orthorhombic CdHgZn2S4 (Ama2, no. 40) by PET-OMat-S (machine-learned potential) => conventional cell volume 742.5 Å³, number of formula units Z 4
monoclinic Ba3Ge2S2 (P2/c, no. 13) by r²SCAN => conventional cell volume 960.1 Å³, number of atoms in the cell 28, volume per atom 34.29 Å³
hcp Cu by SCAN => conventional cell volume 22.81 Å³, number of atoms in the cell 2
orthorhombic HfPd (Pmma, no. 51) by r²SCAN => conventional cell volume (Z = 2) 71.98 Å³, volume per atom 18.00 Å³
tetragonal Ca4Cu8SiGeAs6 (I-42m, no. 121) by MACE-MPA-0 (machine-learned potential) => conventional cell volume (40 atoms) 712.0 Å³
cubic Ag2In (Fd-3m, no. 227) by PET-OMat-S (machine-learned potential) => conventional cell volume 496.5 Å³, number of atoms in the cell 24
tetragonal LaNi2Ge2 (I4/mmm, no. 139) by GGA-PBEsol => conventional cell volume (Z = 2) 168.8 Å³, volume per atom 16.88 Å³
NiAs-type NiTe (P63/mmc) by GGA-PBEsol => conventional cell volume (4 atoms) 70.76 Å³
orthorhombic Sc3V3Bi2 (Amm2, no. 38) by optB88-vdW (remark: doubtful) => conventional cell volume 323.8 Å³, number of atoms in the cell 16, volume per atom 20.24 Å³
monoclinic LiW3O9F (Cc, no. 9) by r²SCAN => conventional cell volume (56 atoms) 713.4 Å³, volume per atom 12.74 Å³
WMoS4 (P-6m2) by rev-vdW-DF2 => conventional cell volume 108.0 Å³, number of formula units Z 1, volume per atom 17.99 Å³
NaS (Immm) by r²SCAN => conventional cell volume 185.0 Å³, number of atoms in the cell 8, volume per atom 23.13 Å³